Calculated properties

[LAK] InGa3P2Sb2 in Pm (remark: doubtful: it includes the strain energy of another functional's geometry): energy of formation = -0.3 eV/atom
[r²SCAN+rVV10] BaScAu2Sb2 in P-3m1: absorption of a small sphere in water (400 to 700 nm) = 16 μm²/μm³, absorption of a small sphere in water (700 to 1350 nm) = 4.3 μm²/μm³
[r2SCAN meta-GGA] Y2Rh4AlGe3 in P-4m2: width of hyperbolic range = 0.00 eV, mean interband ε2 from 800 to 2500 nm = 34
[r2SCAN meta-GGA] YCr6P4 in P-6m2: energy of formation = -0.6 eV/atom
[OFR2] CdAsO2Cl in P21/m: calculated smallest direct gap = 3.002 eV
[r²SCAN+rVV10] CsTbCdSe3 in Cmcm: mean phonon frequency (Cs) = 55 cm-1, mean phonon frequency (Tb) = 96 cm-1, mean phonon frequency (Cd) = 110 cm-1, mean phonon frequency (Se) = 135 cm-1
[r2SCAN meta-GGA] Y5ZrP6 in C2/m: volume = 22 Å³/atom
[r²SCAN+rVV10 with HSE06 band edges] Cu2InAlTe4 in I-4, antisite In on the Cu sublattice (InCu), 2c position, (x, y, z) = (0, 0.5, 0.25), growth chemical potentials minimizing the defect's E_form (remark: further charges may be stable): formation energy with Fermi level in mid gap = 1.49 eV
[r2SCAN meta-GGA] MgCdScN in P21/m, Pm ordering, 56% unlike pairs: volume = 18 Å³/atom
[r2SCAN meta-GGA] SrAlB3O7 in Cmme, temp. 600 K: lattice thermal conductivity (a) = 6.2 W/(m K), lattice thermal conductivity (b) = 6.8 W/(m K), lattice thermal conductivity (c) = 5.8 W/(m K)
[r²SCAN+rVV10] AgBiMgCl6 in P-31c: electrons per atom (filled shells, Ag 4d) = 9.9, band centre from the valence band top (filled shells, Ag 4d) = -1.40 eV, electrons per atom (filled shells, Bi 6s) = 2.0, band centre from the valence band top (filled shells, Bi 6s) = -9.32 eV, electrons per atom (filled shells, Bi 6p) = 1.8, electrons per atom (filled shells, Cl 3p) = 5.6
[r²SCAN+rVV10 with HSE06 band edges] P-3m1 MgO2H2(0001) on Fd-3m Si(100): valence offset (film less substrate) = -1.01 eV, conduction offset (film less substrate) = 4.41 eV